Computed values

formula  space group  theory  remark  result
tantalum diarsenide  I4/mmm  LDA  doubtful: it includes the strain energy of another functional's geometry  formation energy from the elements -0.3 eV atom⁻¹
dimagnesium titanate  R3m  r2SCAN  -  high-frequency dielectric constant 3.69; minimum optical phonon frequency at q = 0 158 cm-1; wavenumber of the highest vibrational mode at the Brillouin zone center with TO–LO splitting 822 cm-1